| compound | space group | functional | principal refractive index at 589 nm (27° from a) | n$_b$(589 nm) | RI at 589 nm (16° from the c axis) |
|---|---|---|---|---|---|
| (C$_2$H$_{10}$N$_2$)Br$_2$ | No. 12 | r²SCAN+rVV10 shifted to the HSE06 gap | 1.68 | 1.71 | 1.72 |